{"compound": "tetragonal perovskite NaTaO3(1 0 0) surface", "method": "band alignment in G0W0 (on r²SCAN's bands)", "remark": "about 0.3 eV less on a face of like energy; a learned potential puts a cut that couldn't be used 0.14 J/m² lower", "surface quasiparticle ionisation energy (IE) from G_0W_0 [eV]": 8.00, "EA (G0W0, most stable surface) [eV]": 3.78}
{"compound": "GaS", "space_group": "R-3m", "system": "(0001) surface", "method": "band alignment in G0W0 (on r²SCAN's bands)", "surface quasiparticle ionisation energy (IE) from G_0W_0 [eV]": 6.62, "surface G0W0 electron affinity [eV]": 3.88, "VBO for holes coming from GaAs (G₀W₀, most stable face) [eV]": 0.88, "limiting band-offset barrier for carriers from GaAs (G₀W₀) [eV]": 0.28, "conduction-band discontinuity ΔE_C with respect to GaAs (one-shot GW, lowest-energy surface) [eV]": 0.28, "measured": "GaS (P63/mmc): surface ionisation energy 6.5 eV"}
{"compound": "KNaLiBiO4(0 1 0) surface", "space_group": "P2/c, No. 13", "system": "against: water", "method": "band alignment in G0W0 (on r²SCAN's bands)", "surface quasiparticle ionisation energy (IE) from G_0W_0 [eV]": 6.07, "surface G0W0 electron affinity [eV]": 2.59, "G₀W₀ band-edge margin for HER at pH 7 [eV]": 1.43, "E(O2/H2O) − E_VBM (G0W0, pH 7) [eV]": 0.82, "G₀W₀ minimum band-edge margin for overall water splitting at neutral pH on the lowest-energy surface [eV]": 0.82}